DFT results

We ran r2SCAN on CuBSeS [I212121] and found that its unit cell volume is 246.6 Å³ and its number of atoms in the cell is 16.
We ran r2SCAN on Mg8NiRh3 [C2/m] and found that its unit cell volume (24 atoms) is 404.6 Å³.
We ran HSE06 on Ca3MgRh4N4 [I-42m] and found that its unit cell volume is 369.2 Å³ and its number of atoms in the cell is 24.
When ZrTi3N [Pm-3m] is calculated with r2SCAN, the unit cell volume is 76.15 Å³, the number of formula units Z is 1 and the volume per atom is 15.23 Å³.